With r²SCAN+U, we obtain for MnMg14LiO16 [Pmmm] an average volume per atom of 9.3 A^3/atom.

Calculations on a-Si52N34H14 (ρ = 2.393 g/cm³) with r²SCAN+rVV10 (remark: a learned potential made the glass; this method failed its lab check; its conductivities tend to be low) yield an AF thermal conductivity at 600 K of 0.972 W/(m·K).